We ran DFT (r2SCAN) on spinel mercury chromium selenide and found that its unit cell volume (Z = 8) is 1270 Å³. When TaRuCoGa in F-43m, no. 216 is calculated with PET-OMat-S (machine-learned potential), the unit cell volume (Z = 4) is 226.8 Å³.